Computed values

## bixbyite In₂O₃ in Ia3̄, Fᵢ–Zr_In
PBE0 results
(+1/0) donor level above the valence band: 1.08 eV

## β-Li₃PO₄ in Pmn2₁, Zn_Li, 4b site (0.25, 0.33, 0.5)
DD-RSH-CAM results
(+1/-1) transition level above the valence band: 8.34 eV
(+1/-1) transition level below the conduction band: 2.59 eV

## LiTbSe₂ in R3̄m, Mg_Li
HSE06 results
remark: further charges may be stable; 4f levels left out
(+1/0) donor level above the valence band: 2.29 eV
(+1/0) donor level below the conduction band: 0.02 eV

## hexagonal La2O3 in P-3m1, Ge on La's site next to Ge on La's site
HSE06 results
remark: the host may rearrange around Ge_La–Ge_La(+3)
(+3/+2) triple donor level above the valence band: 0.65 eV
(+3/+2) triple donor level below the conduction band: 4.65 eV